First-principles data

At the r²SCAN level, Li2AlON (P63mc) shows a magnetic moment of 0.00 μB/formula unit.
According to r2SCAN+SOC, Fe2S2ClI (Pmm2) (remark: another spin order may be lower) has a magnetic moment of 4.28 μB per formula unit.
According to r2SCAN+U, V2O5 (Imm2) has a magnetic moment per formula unit of 0.00 μB.
According to LDA, the tantalum iron germanide Ta4Fe5Ge (P4/mmm) (remark: another spin order may be lower) has a total magnetic moment per formula unit of 3.67 μB.
According to GGA-PBEsol, the titanium tantalum oxide TiTaO4 (P-4m2) (remark: another spin order may be lower) has a net moment of 0.89 μB/formula unit.
According to HSE, the yttrium iron germanide YFe4Ge2 (P42/mnm) has a total moment μ_tot of 10.38 μB per formula unit.
At the PBEsol+U+SOC level, the gadolinium rhodium phosphide GdRhP (I41md) (remark: other calculations of this phase find no net moment) shows a magnetic moment of 7.10 μB/formula unit.
At the r²SCAN level, the barium calcium iron oxide BaCa2FeO5 (Immm) (remark: another spin order may be lower) shows a total magnetic moment per formula unit of 4.00 μB.
According to r2SCAN+rVV10, (ClO2)PF6 (Cmm2) has a total magnetic moment of 0.00 μB/formula unit.
At the r²SCAN level, LiSi6As3 (C2/m) shows a magnetic moment of 0.00 μB per formula unit.
According to GGA-PBE, K2PdCl6 (Fm-3m) has a total magnetization per formula unit of 0.00 μ_B.
According to r²SCAN, the cobalt ruthenium silicide CoRu15Si16 (Fm-3m) has a net magnetic moment of 0.00 μB per formula unit.
At the r2SCAN+D3 level, CaF2·5H2O (P1) shows a magnetic moment of 0.00 μB/formula unit.
At the LDA+U level, Sr2CrPbO6 (Fm-3m) (remark: doubtful: the smearing may have much effect on the result; another spin order may be lower) shows a magnetic moment per formula unit of 2.05 μB.
At the r2SCAN+rVV10 level, holmium oxybromide (HoOBr) (Pmmn) (remark: 4f moments left out) shows a net magnetic moment of 0.00 μB/formula unit.
According to r²SCAN, LaRh2B2C (I4/mmm) has a net magnetic moment of 0.00 μB per formula unit.
At the GGA-PBE level, Cs5CuSe3 (Pmm2) shows a magnetic moment of 0.00 μB per formula unit.
According to r2SCAN+D4, S3O3F10 (P1) has a total spin moment of 0.00 μB/formula unit.
At the GGA-PBEsol level, ThCr2Si2-type YIr2Si2 shows a net magnetic moment of 0.00 μB per formula unit.
According to GGA-PBE, the yttrium titanium oxide YTiO3 (P63/mmc) has a net moment per formula unit of 0.46 μB.
According to r²SCAN, Sc5C2Cl9 (P-1) has a magnetic moment of 0.00 μB/formula unit.
At the r²SCAN level, LiCuP3O9 (P-1) shows a total spin moment of 1.00 μB/formula unit.
At the LAK level, K2Mg3SiP4 (C222) shows a total magnetic moment per formula unit of 0.00 μB.
At the r²SCAN level, the zirconium nickel phosphide Zr3NiP2 (Pnma) shows a total magnetic moment of 0.00 μB/formula unit.
According to r²SCAN, sodium tetrachloroberyllate (Na2BeCl4) (Pc) has a net moment of 0.00 μB/formula unit.
According to vdW-DF3-opt2, Ge2SeS (P21/m) has a net magnetic moment of 0.00 μB per formula unit.
According to PBE0, BaSiO2(CN2) (Cm) has a total spin moment of 0.00 μB/formula unit.
At the mBEEF level, UPAs (P4/nmm) (remark: other calculations of this phase find no net moment) shows a net magnetic moment of 1.66 μB per formula unit.
According to r2SCAN+rVV10, Sc6GeS3 (P21/m) has a total spin moment of 0.00 μB/formula unit.
At the r²SCAN level, the U-Ga-Al compound U2Ga3Al (P63/mmc) shows a net magnetic moment of 0.00 μB per formula unit.
At the r²SCAN level, rhombohedral lanthanum aluminate shows a magnetic moment per formula unit of 0.00 μB.
At the GGA-PBE level, NiPt6Si (P4/mmm) shows a total spin moment of 0.00 μB per formula unit.